BaSrPd4Si2 (space group P-6m2); DFT (r2SCAN); Sr NQCC (absolute value): 53.9 MHz; highest Sr NQR frequency: 8.99 MHz; principal component of the electric field gradient at the silicon site: 3.31 ×10²¹ V/m²; EFG asymmetry (Si): 0.00
ZnNiGeO4 (space group P4122); r2SCAN+U; Ni NQCC (absolute value): 1.67 MHz; highest Ni NQR frequency: 0.868 MHz; principal component of the electric field gradient at the germanium site: 2.10 ×10²¹ V/m²; EFG asymmetry (Ge): 0.68; Ge NQCC (absolute value): 9.94 MHz; highest Ge NQR frequency: 1.59 MHz
Ca₂MnRhO₆ (space group C2/m); r2SCAN+U; Mn NQCC (absolute value): 1.50 MHz; highest Mn NQR frequency: 0.443 MHz; principal component of the electric field gradient at the rhodium site: 2.38 ×10²¹ V/m²; EFG asymmetry (Rh): 0.84
CsLiSrI4 (space group P21/m); r2SCAN+rVV10; Li NQCC (absolute value): 0.022 MHz; highest Li NQR frequency: 0.011 MHz; principal component of the electric field gradient at the strontium site: -3.68 ×10²¹ V/m²; EFG asymmetry (Sr): 0.89; Sr NQCC (absolute value): 27.2 MHz; highest Sr NQR frequency: 4.22 MHz
CuNiSeS (space group R3m); DFT (r2SCAN); S NQCC (absolute value): 0.850 MHz; highest S NQR frequency: 0.489 MHz
Zr₂TiNiIr₂Al₃ (space group Amm2); DFT (r2SCAN); Ti NQCC (absolute value): 22.0 MHz; highest Ti NQR frequency: 4.68 MHz; principal component of the electric field gradient at the nickel site: 3.21 ×10²¹ V/m²; EFG asymmetry (Ni): 0.08; Ni NQCC (absolute value): 12.6 MHz; highest Ni NQR frequency: 6.30 MHz
Gd₃Mg₃CuGa₂ (space group P6̄2m); DFT (r2SCAN); Mg NQCC (absolute value): 0.257 MHz; highest Mg NQR frequency: 0.076 MHz; principal component of the electric field gradient at the copper site: 0.51 ×10²¹ V/m²; EFG asymmetry (Cu): 0.71; Cu NQCC (absolute value): 2.72 MHz; highest Cu NQR frequency: 1.47 MHz
MgZrTi (space group P4/nmm); DFT (r2SCAN); Zr NQCC (absolute value): 13.3 MHz; highest Zr NQR frequency: 3.98 MHz; principal component of the electric field gradient at the titanium site: 0.38 ×10²¹ V/m²; EFG asymmetry (Ti): 0.00; Ti NQCC (absolute value): 2.29 MHz; highest Ti NQR frequency: 0.491 MHz